Simulation summary

## ZrTeSeS (P21/m)
r2SCAN+rVV10 results
minimum tellurium–selenium bond distance d_min: 2.57 Å
minimum zirconium–sulfur bond distance d_min: 2.60 Å

## YScIn2N4 (P4mm), -3% uniaxial strain along [001]
rSCAN results
computed bandgap: 0.83 eV

## AgCuCdSnSe4(1 0 1) surface (I-4), Se termination above Cd and, on the other side, Cu termination above Se and Ag
r2SCAN+rVV10 results
average surface energy: 0.46 J/m2
mean tensile surface stress τ (in-plane average): 0.1 N/m

## LiCaBr3 (P21/m)
r2SCAN+rVV10 results
energy above the ground-state hull: 15 meV per atom
cohesive energy per atom: 3.71 eV/atom
density ρ: 3.29 g/cm^3

## Heusler ScPd2Sn(1 1 0) surface, 4.6 Å film
optB88-vdW results
vacuum work function: 3.96 eV

## Bi2P4O13 (C2/c), hydrogen at an interstitial site
hybrid DFT (HSE06) results
(1+/1−) defect level above the top of the valence band: 4.06 eV
(1+/1−) defect level below the bottom of the conduction band: 2.27 eV

## MnCoRhGe (F-43m)
DFT (r2SCAN) results
ΔEf: -0.42 eV/atom

## 3C-Ag (111) on a TiO2 (100) (P42/mnm) substrate
r2SCAN+rVV10 results
minimum interfacial distance: 2.42 Å
dipole-induced potential shift at the interface: -0.813 eV

## glassy Si0.63Y0.37O1.064N0.501
r2SCAN+rVV10 results
remark: a learned potential made the glass
minimum thermal conductivity κ_min at 300 K from the Cahill model: 1.1 W/m·K
Cahill-Pohl minimum thermal conductivity at high temperature: 1.3 W/m·K
longitudinal elastic wave speed: 6.25 km s⁻¹
shear wave speed: 3.49 km s⁻¹

## K2NiF4-type dicalcium silicate (I4/mmm), +3% biaxial strain in the (100) plane
DFT (r2SCAN) results
ΔE vs. the undeformed cell: 17.92 meV per atom
mean in-plane stress σ∥ (positive = tensile): 8.848 GPa

## Pd2B (Pnnm), at 4 GPa
SCAN results
N(E) within ~0.4 eV of EF: 0.247 states/eV per atom

## Ba2Mg12Ga7 (P-3)
DFT (r2SCAN) results
density of states at the Fermi energy: 0.45 per eV per atom